Crystal, Symmetry, Functional, Result
Sc2O2(SeO3), P21/c, r²SCAN, electron DOS effective mass 2.6 mₑ; effective density of states for electrons at room temperature 1e+20 per cm³; spacing of the two lowest CBs 0.14 eV; hole effective mass 6.4 mₑ; density of states effective mass of holes 5.3 mₑ; effective density of states at the valence band edge at room temperature 3.1e+20 per cm³
ScNbPt2Sn2, Pmn21, r²SCAN, electron DOS effective mass 1.3 mₑ; effective density of states for electrons at room temperature 3.7e+19 per cm³; spacing of the two lowest CBs 0.00 eV; hole effective mass 0.86 mₑ; density of states effective mass of holes 1.1 mₑ; effective density of states at the valence band edge at room temperature 3e+19 per cm³
BaMgB2O5, P21/c, r²SCAN, electron DOS effective mass 0.54 mₑ; effective density of states for electrons at room temperature 9.8e+18 per cm³; spacing of the two lowest CBs 0.89 eV; hole effective mass 10 mₑ; density of states effective mass of holes 11 mₑ; effective density of states at the valence band edge at room temperature 8.9e+20 per cm³
Pm2TeS2, P-3m1, r²SCAN+rVV10, electron DOS effective mass 0.90 mₑ; effective density of states for electrons at room temperature 2.1e+19 per cm³; spacing of the two lowest CBs 1.28 eV; hole effective mass 0.55 mₑ; density of states effective mass of holes 0.51 mₑ; effective density of states at the valence band edge at room temperature 9.1e+18 per cm³
cubic lithium bismuthide, -, r²SCAN, electron DOS effective mass 0.76 mₑ; effective density of states for electrons at room temperature 1.7e+19 per cm³; spacing of the two lowest CBs 2.46 eV; hole effective mass 0.29 mₑ; density of states effective mass of holes 2.5 mₑ; effective density of states at the valence band edge at room temperature 9.6e+19 per cm³
bismuth(III) sulfide, C2/m, r²SCAN+rVV10, electron DOS effective mass 0.27 mₑ; effective density of states for electrons at room temperature 3.5e+18 per cm³; spacing of the two lowest CBs 0.67 eV; hole effective mass 0.86 mₑ; density of states effective mass of holes 1.5 mₑ; effective density of states at the valence band edge at room temperature 4.5e+19 per cm³
RbNaUCl6, P-31c, r²SCAN+U, electron DOS effective mass 19 mₑ; effective density of states for electrons at room temperature 2e+21 per cm³; energy offset of the next same-spin conduction band 0.00 eV; separation between the spin-up and spin-down conduction band minima 0.91 eV; density of states effective mass of holes 17 mₑ; effective density of states at the valence band edge at room temperature 1.8e+21 per cm³
vanadium oxydifluoride, P1, r²SCAN+U, electron DOS effective mass 11 mₑ; effective density of states for electrons at room temperature 9.1e+20 per cm³; energy offset of the next same-spin conduction band 0.26 eV; separation between the spin-up and spin-down conduction band minima 0.39 eV; hole effective mass 10 mₑ; density of states effective mass of holes 7.7 mₑ
C6H2N3Cl3, P21, r²SCAN+rVV10, electron DOS effective mass 8.8 mₑ; effective density of states for electrons at room temperature 6.5e+20 per cm³; spacing of the two lowest CBs 0.00 eV; hole effective mass 5.3 mₑ; density of states effective mass of holes 4.9 mₑ; effective density of states at the valence band edge at room temperature 2.7e+20 per cm³
HgZnS2, Cm, r²SCAN, electron DOS effective mass 0.12 mₑ; effective density of states for electrons at room temperature 1e+18 per cm³; spacing of the two lowest CBs 1.42 eV; hole effective mass 0.57 mₑ; density of states effective mass of holes 0.89 mₑ; effective density of states at the valence band edge at room temperature 2.1e+19 per cm³
C4H12N2NiO6S2, P21/c, r²SCAN+rVV10, electron DOS effective mass 13 mₑ; effective density of states for electrons at room temperature 1.1e+21 per cm³; energy offset of the next same-spin conduction band 0.00 eV; separation between the spin-up and spin-down conduction band minima 2.43 eV; hole effective mass 7.0 mₑ; density of states effective mass of holes 3.9 mₑ
CsLiMgPo2, I-4m2, r²SCAN+rVV10, electron DOS effective mass 0.17 mₑ; effective density of states for electrons at room temperature 1.7e+18 per cm³; spacing of the two lowest CBs 0.88 eV; hole effective mass 1.1 mₑ; density of states effective mass of holes 3.3 mₑ; effective density of states at the valence band edge at room temperature 1.5e+20 per cm³
Na3Nd2AcTe6, C2/m, r²SCAN+rVV10, electron DOS effective mass 1.0 mₑ; effective density of states for electrons at room temperature 2.5e+19 per cm³; spacing of the two lowest CBs 0.40 eV; hole effective mass 0.88 mₑ; density of states effective mass of holes 2.4 mₑ; effective density of states at the valence band edge at room temperature 9.2e+19 per cm³
RbBa2PuBr8, Pmmm, r²SCAN+rVV10, electron DOS effective mass 8.5 mₑ; effective density of states for electrons at room temperature 6.3e+20 per cm³; energy offset of the next same-spin conduction band 0.00 eV; separation between the spin-up and spin-down conduction band minima 1.71 eV; hole effective mass 9.4 mₑ; density of states effective mass of holes 6.4 mₑ
KGdHgTe3, Cmcm, r²SCAN+rVV10, electron DOS effective mass 0.28 mₑ; effective density of states for electrons at room temperature 3.7e+18 per cm³; energy offset of the next same-spin conduction band 0.30 eV; hole effective mass 0.48 mₑ; density of states effective mass of holes 0.73 mₑ; effective density of states at the valence band edge at room temperature 1.6e+19 per cm³
CaRh2O4, Pnma, r²SCAN, electron DOS effective mass 1.1 mₑ; effective density of states for electrons at room temperature 2.9e+19 per cm³; spacing of the two lowest CBs 0.40 eV; hole effective mass 7.7 mₑ; density of states effective mass of holes 9.1 mₑ; effective density of states at the valence band edge at room temperature 6.9e+20 per cm³